DFT results

Within r2SCAN+U, monoclinic Li2Fe(AsO4)(CO3) in P2_1/m is found to have a calculated energy gap of 2.5 eV. As measured, GeSe2 (amorphous) has an optical gap of 2.2 eV (optical absorption). tetragonal GeSe2 in I-42d was studied in HISS, where its calculated energy gap equals 3.0 eV. Within optB88-vdW, orthorhombic Ca2Ni4B4ON in Cmmm is found to have a calculated energy gap of 0.0 eV. Within HSE06 hybrid DFT, orthorhombic Pd8In2Se in Immm is found to have a calculated energy gap of 0.0 eV.